First-principles data

We ran r2SCAN on Ba3ZnGe3 (C2/m, monoclinic) and found that its formation energy per atom is -0.61 eV per atom.
When SrAu2Al (Pnma, orthorhombic) is calculated with r2SCAN, the formation energy per atom is -0.71 eV per atom.
We ran r2SCAN+rVV10 on LuZr2Ti3CuTe2 (Amm2, orthorhombic) and found that its formation energy per atom is -0.57 eV per atom.
When K2CdSi (Cmcm, orthorhombic) is calculated with r2SCAN, the formation energy per atom is -0.09 eV per atom.
When AgAuAl2 (Pm, monoclinic) (3 + 3 superlattice) is calculated with LDA (remark: doubtful: it includes the strain energy of another functional's geometry), the formation energy per atom is -0.27 eV per atom.
When Na6CrH8 (Fm-3m) is calculated with r2SCAN, the formation energy per atom is -0.23 eV per atom.
When IrCuSi2 (C2/m, monoclinic) is calculated with r2SCAN, the formation energy per atom is -0.25 eV per atom.
We ran r2SCAN on Hf4NiC2 (Cmcm, orthorhombic) and found that its formation energy per atom is -0.77 eV per atom.
When PdAl2 (Fm-3m, cubic) is calculated with MACE-MPA-0 (machine-learned potential), the formation energy per atom is -0.62 eV per atom.
When Sc4Pt2Zn5 (P2/m) is calculated with r2SCAN, the formation energy per atom is -0.62 eV per atom.
We ran r2SCAN+rVV10 on NaLiCa2Cl6 (R3, rhombohedral) and found that its formation energy per atom is -2.52 eV per atom.
We ran r2SCAN on Ca7SiN6 (Pbcn) and found that its formation energy per atom is -1.16 eV per atom.
We ran RPA@r2SCAN on ZnSiN2 (zinc silicon nitride) (R-3m, rhombohedral) and found that its formation energy per atom is -0.48 eV per atom.
We ran MACE-MPA-0 (machine-learned potential) on SrZn2O3 (Immm, orthorhombic) and found that its formation energy per atom is -1.97 eV per atom.
We ran r2SCAN on Ca3HfO5 (Pbca, orthorhombic) and found that its formation energy per atom is -3.42 eV per atom.
When SrLaCu2O4 (Pmma, orthorhombic) is calculated with HSE06, the formation energy per atom is -2.04 eV per atom.
When CaB2Se6 (Cmce, orthorhombic) is calculated with r2SCAN+rVV10, the formation energy per atom is -0.58 eV per atom.
We ran LDA on GeTiS2Se2 (P3m1, trigonal) and found that its formation energy per atom is -0.76 eV per atom.
We ran revTPSS on Nb4TaC4 (I4/m, tetragonal) (remark: doubtful: it includes the strain energy of another functional's geometry) and found that its formation energy per atom is -0.72 eV per atom.
We ran LDA on Re2SSeTe2 (P3m1, trigonal) (remark: doubtful: it includes the strain energy of another functional's geometry) and found that its formation energy per atom is -0.03 eV per atom.
We ran r2SCAN on Ag3Cl2F (I4/mmm, tetragonal) and found that its formation energy per atom is -0.80 eV per atom.
We ran r2SCAN on PbGe2Si5 (R3m, rhombohedral) and found that its formation energy per atom is 0.17 eV per atom.
We ran PBEsol on RbLiIrCl6 (P312, trigonal) and found that its formation energy per atom is -1.17 eV per atom.
When TiNiP (P63/mmc) is calculated with PET-OMat-S (machine-learned potential), the formation energy per atom is -0.91 eV per atom.
When MnIr2Sn (Fm-3m) is calculated with PBEsol, the formation energy per atom is -0.10 eV per atom.
We ran RPA@r2SCAN on RuVMo2N2 (Amm2) and found that its formation energy per atom is -0.18 eV per atom.
When ErHP4O12 (P21/c, monoclinic) is calculated with r2SCAN, the formation energy per atom is -2.51 eV per atom.
We ran r2SCAN on Mn2IrRh2PtAl2 (P-4m2) and found that its formation energy per atom is -0.88 eV per atom.
When MnIrCoAl (P4/nmm, tetragonal) is calculated with PET-OMat-S (machine-learned potential), the formation energy per atom is -0.45 eV per atom.
We ran r2SCAN on a randomly substituted solid solution of Sc1.5Gd0.5O3 (Ia-3, cubic) and found that its formation energy per atom is -3.79 eV per atom.
We ran r2SCAN+U+rVV10 on Co2PuI8 (P-1, triclinic) and found that its formation energy per atom is -0.59 eV per atom.
We ran r2SCAN on Mg6GaAl (P4/mmm) and found that its formation energy per atom is -0.03 eV per atom.